Computed values

HSE06 hybrid DFT gives a B-on-Si substitution neighboring a C interstitial in 4H-SiC a charge-state transition level (1+/0) referenced to the VBM of 1.80 eV, a charge-state transition level (1+/0) under the CBM of 1.34 eV, a charge-state transition level (0/1−) referenced to the VBM of 2.69 eV and a charge-state transition level (0/1−) under the CBM of 0.45 eV. HSE06 hybrid DFT predicts that a Li-on-Ca substitution in orthorhombic CaPdP₂O₇ [#74] has a charge-state transition level (0/1−) referenced to the VBM of 0.14 eV and a charge-state transition level (0/1−) under the CBM of 2.23 eV. HSE06 hybrid DFT predicts that In on Cd's site in Cd7ZnTe8 [F-43m] (site 4a at 0 0 0) (remark: further charges may be stable) has a charge-state transition level (1+/0) referenced to the VBM of 1.59 eV and a charge-state transition level (1+/0) under the CBM of 0.01 eV. HSE06 hybrid DFT gives a H interstitial in triclinic Te₂O₃F₂ [#2] a charge-state transition level (1+/1−) referenced to the VBM of 3.67 eV and a charge-state transition level (1+/1−) under the CBM of 0.98 eV. PBE0 predicts that Zr on La's site next to a vacancy of La in hexagonal La2O3 [P-3m1] (remark: the host may rearrange around Zr_La–v_La(+1); the host may rearrange around Zr_La–v_La(0)) has a charge-state transition level (1+/0) referenced to the VBM of 1.16 eV. HSE06 hybrid DFT gives a Rb vacancy in monoclinic Cs₂RbGe₂Br₇ [#12] a charge-state transition level (0/1−) referenced to the VBM of 0.00 eV and a charge-state transition level (0/1−) under the CBM of 1.77 eV. DD-RSH-CAM predicts that a Si-on-Al substitution in tetragonal ordered Ga₀.₅Al₀.₅P [#115] has a charge-state transition level (1+/0) referenced to the VBM of 2.33 eV and a charge-state transition level (1+/0) under the CBM of 0.07 eV. r2SCAN+rVV10 with HSE06 band edges predicts that F on Se's site in PtTeSe4 [C2/m] (site 4i at 0.13 0 0.35) has a charge-state transition level (1+/1−) referenced to the VBM of 0.11 eV and a charge-state transition level (1+/1−) under the CBM of 0.31 eV. r2SCAN with HSE06 band edges predicts that an O interstitial in tetragonal K₂SrP₄O₁₂ [#82] has a charge-state transition level (1+/0) referenced to the VBM of 1.65 eV, a charge-state transition level (1+/0) under the CBM of 6.00 eV, a charge-state transition level (1−/2−) referenced to the VBM of 4.23 eV and a charge-state transition level (1−/2−) under the CBM of 3.42 eV. r2SCAN with HSE06 band edges gives a Ca vacancy in layered perovskite Ca₃Ti₂O₇ (Wyckoff 8b, (x, y, z) = (0.19, 0.24, 0.08)) a charge-state transition level (3+/2+) referenced to the VBM of 0.91 eV, a charge-state transition level (3+/2+) under the CBM of 3.15 eV, a charge-state transition level (2+/1+) referenced to the VBM of 1.13 eV and a charge-state transition level (2+/1+) under the CBM of 2.93 eV. r2SCAN+rVV10 with HSE06 band edges predicts that a Li-on-Cd substitution in monoclinic ordered Mg₀.₅Cd₀.₅Te₀.₂₅Se₀.₇₅ [#5] (remark: further charges may be stable) has a charge-state transition level (0/1−) referenced to the VBM of 0.77 eV and a charge-state transition level (0/1−) under the CBM of 1.61 eV. r2SCAN+rVV10 with HSE06 band edges predicts that a Ge vacancy in orthorhombic K₂GeAs₂ [#72] has a charge-state transition level (2+/1+) referenced to the VBM of 0.03 eV, a charge-state transition level (2+/1+) under the CBM of 1.54 eV, a charge-state transition level (1+/0) referenced to the VBM of 0.34 eV and a charge-state transition level (1+/0) under the CBM of 1.23 eV. r2SCAN with HSE06 band edges gives a H interstitial in rhombohedral Sr₆CaZr(BO₃)₆ [#148] a charge-state transition level (1+/1−) referenced to the VBM of 3.71 eV and a charge-state transition level (1+/1−) under the CBM of 2.38 eV. r2SCAN with HSE06 band edges predicts that a Li interstitial in rutile HfO₂ (remark: further charges may be stable) has a charge-state transition level (1+/0) referenced to the VBM of 5.30 eV and a charge-state transition level (1+/0) under the CBM of 0.34 eV. r2SCAN with HSE06 band edges predicts that a Zr interstitial in rhombohedral BaZrO₃ [#167] has a charge-state transition level (0/1−) referenced to the VBM of 4.25 eV and a charge-state transition level (1−/2−) referenced to the VBM of 4.61 eV. HSE06 hybrid DFT predicts that a Mg-on-Al substitution in monoclinic Ba₆Sc₂Al₄O₁₅ [#13] (Wyckoff position 4g (0.25, 0.25, 0.05)) (remark: further charges may be stable) has a charge-state transition level (0/1−) referenced to the VBM of 0.73 eV and a charge-state transition level (0/1−) under the CBM of 4.64 eV.